Simulation summary

* tetragonal F2O2S in P41212, no. 92: r2SCAN+rVV10 cell volume V (20 atoms) 283.0 Å³
* NiPd5Cd2 in I4/mmm: DFT (PBEsol) conventional cell volume 240.7 Å³, number of formula units Z 2
* hexagonal ordered Ni3Au3Ga1.5Al0.5 in P-6m2, no. 187: DFT (PBE) unit-cell volume 232.0 Å³, number of atoms in the cell 16, volume per atom 14.50 Å³
* orthorhombic BiScSe3 in Pnma, no. 62: r2SCAN+rVV10 unit cell volume 531.2 Å³, number of atoms in the cell 20
* Pb3Er8Bi5Te24 in Cm: r2SCAN+rVV10 unit cell volume 2709 Å³, number of atoms in the cell 80
* monoclinic KO12Se2V3 in Cm, no. 8: r2SCAN meta-GGA unit cell volume 567.4 Å³, number of formula units Z 2, volume per atom 15.76 Å³
* GeSi2C2Sn in Imm2: LAK volume of the conventional unit cell (12 atoms) 186.0 Å³
* cubic RuW3 in Fm-3m, no. 225: r2SCAN meta-GGA volume of the unit cell (16 atoms) 247.5 Å³
* orthorhombic O5TiW in Amm2, no. 38: SevenNet-0 (machine-learned potential) volume of the conventional unit cell (Z = 2) 187.7 Å³
* hexagonal FeSb2Zr6 in P-62m, no. 189: r2SCAN meta-GGA volume of the conventional unit cell (9 atoms) 193.5 Å³
* monoclinic Al2As8B5Sc in Cm, no. 8: PET-OMAD-S (machine-learned potential) cell volume V 536.6 Å³, number of atoms in the cell 32
* Na4InIr3S8 in R-3m: r2SCAN meta-GGA unit cell volume (hexagonal axes) 890.9 Å³, number of formula units Z 3
* trigonal CoTe5Ti2 in P-3m1, no. 164: r2SCAN+rVV10 cell volume V (Z = 6) 1226 Å³, volume per atom 25.54 Å³
* YbMgGaH in P4/nmm: DFT (PBE) conventional cell volume (8 atoms) 140.5 Å³
* L21 AlFeNi2: AM05 cell volume (16 atoms) 181.5 Å³
* tetragonal In2NiPd in P4/mmm, no. 123: r2SCAN+SOC cell volume V (4 atoms) 65.45 Å³